{"compound": "Pb3Se2Te", "space_group": "P2/m", "method": "DFT (PBEsol)", "cell volume (12 atoms) [Å³]": 361.3, "volume per atom [Å³]": 30.11}
{"compound": "NaYO2", "space_group": "No. 194", "method": "hybrid DFT (HSE06)", "conventional cell volume [Å³]": 112.2, "number of atoms in the cell": 8}
{"compound": "CsLiThO3", "space_group": "No. 63", "method": "DFT (r2SCAN)", "volume of the conventional unit cell (24 atoms) [Å³]": 446.9}
{"compound": "Ca5La", "space_group": "No. 187", "method": "DFT (r2SCAN)", "unit-cell volume [Å³]": 255.1, "number of formula units Z": 1}
{"compound": "cubic perovskite BaIrO3", "method": "DFT (r2SCAN)", "unit cell volume (Z = 1) [Å³]": 65.91}
{"compound": "CaHgSn2", "space_group": "No. 123", "method": "PET-OMat-S (machine-learned potential)", "volume of the conventional unit cell [Å³]": 105.7, "number of formula units Z": 1}
{"compound": "Zn3In2O6", "space_group": "No. 160", "method": "r²SCAN+D3(BJ)-ATM", "conventional cell volume (hexagonal axes, 33 atoms) [Å³]": 417.3}
{"compound": "Pb2Ti2N3F3", "space_group": "No. 47", "method": "DFT (PBE)", "cell volume V [Å³]": 134.7, "number of atoms in the cell": 10}
{"compound": "ScAuIn", "space_group": "No. 216", "method": "LAK", "cell volume V [Å³]": 289.2, "number of atoms in the cell": 12}
{"compound": "Sn4Ge4Se7S5", "space_group": "P1", "method": "r²SCAN+rVV10", "cell volume V (20 atoms) [Å³]": 536.6}
{"compound": "CN2OSe2", "space_group": "P212121", "method": "PET-OMat-S+D3(BJ) (machine-learned potential)", "remark": "doubtful: it relaxed to a cell whose proportions differ from the given one's by over 8%", "cell volume (24 atoms) [Å³]": 429.9}
{"compound": "Cs6InSb3", "space_group": "No. 11", "method": "DFT (PBE)", "conventional cell volume [Å³]": 976.2, "number of atoms in the cell": 20}
{"compound": "TaNi2Al3", "space_group": "No. 123", "method": "DFT (r2SCAN)", "conventional cell volume [Å³]": 79.74, "number of formula units Z": 1}
{"compound": "Co2BeGe2", "space_group": "No. 139", "method": "DFT (r2SCAN)", "cell volume (10 atoms) [Å³]": 118.6}
{"compound": "Mg2CuGaSe4", "space_group": "I-4", "method": "DFT (PBEsol)", "unit-cell volume (Z = 2) [Å³]": 381.8, "volume per atom [Å³]": 23.86}
{"compound": "Cd2Hg3S3Se2", "space_group": "No. 160", "method": "DFT (PBEsol)", "cell volume V (hexagonal axes) [Å³]": 797.8, "number of atoms in the cell": 30, "volume per atom [Å³]": 26.59}